DFT results

compound; symmetry; theory; enthalpy of formation [eV/atom]
Fe2O9Sr3Te; P-3c1; r2SCAN+U; -2.35
Cd3Pb2Se6Sn; P3m1; PBEsol; -0.49
RbTl3Br8; C2/m; r2SCAN+rVV10; -0.86
Bi3SbO2Se4; Cm; PBEsol; -0.62
OTe2V2; I4/mmm; r2SCAN+rVV10; -1.26
AgPd4Sb; C2/m; r2SCAN; -0.25
FeGa5; I4/mcm; r2SCAN; -0.01
Pr2Te4O11; C2/c; revPBE+D3; -1.77